Simulation summary

formula, symmetry, theory, V/N [Å³/atom]
rhodium dioxide, P42/mnm, r²SCAN, 10.4
B1 Hf2 N1, Cmcm, r²SCAN, 12.3
Ba4 O16 Ru1 Sn11, P1, HSEsol, 18.6
Ag2 F8 Rh1 Tl1, P2/m, r²SCAN, 15.4